First-principles data

Calculations on V₅Cu [Cmmm] with HSE06 yield a formation energy of 0.06 eV atom⁻¹.

With r2SCAN+rVV10, we obtain for Ca₂Au₂Bi [P4/mbm] an unscreened Drude plasma energy of 5.26 eV, an unscreened plasma energy (minimum over polarisation directions) of 4.26 eV, an energy of the lowest plasmon mode of 2.61 eV, an energy width of the transparent range above the plasmon of 0.00 eV, a −Re(ε)/Im(ε) at a wavelength of 633 nm of 0.10 and a solar absorptance of an opaque sample of 36 %.

With r2SCAN+SOC, we obtain for Al₂STe₂ [Imm2] (lattice parameters set to Ga₂STe₂ values) a calculated band gap Eg of 2.64 eV.

With r2SCAN, we obtain for La₂PtZn₃ [Pmm2] an imaginary part of the dielectric constant due to interband transitions at 3 eV of 7.6 and an imaginary part of the dielectric constant due to interband transitions at 5 eV of 6.2.

Calculations on CaGe2VO7 [C2] with r2SCAN+U yield a stiffness matrix element C11 of 255 GPa, a stiffness matrix element C12 of 101 GPa, a stiffness matrix element C13 of 115 GPa, a stiffness matrix element C22 of 169 GPa, a stiffness matrix element C23 of 109 GPa and a stiffness matrix element C33 of 222 GPa.

Calculations on SrZr₃N₄ [R3̄m] with r2SCAN yield a shear elastic modulus of 141 GPa, an E of 344 GPa, a Poisson coefficient of 0.22, a density of 6.55 g/cm³, a bulk modulus −V(∂P/∂V) of 205 GPa and a universal elastic anisotropy (AU) of 0.06.

With HSE06+D3, we obtain for BONH2 [P21/c] a formation energy of -1.19 eV atom⁻¹.

With r2SCAN with HSE06 band edges, we obtain for antisite magnesium on the tin sublattice in Ag₂MgSnS₄ [I4̄] (optimal growth conditions for forming the defect) (remark: further charges may be stable) an E_f(q = +1, EF = E_VBM) of 2.07 eV, an E_f(q = -1, EF = E_VBM) of 2.61 eV and an E_f(q = -2, EF = E_VBM) of 3.79 eV.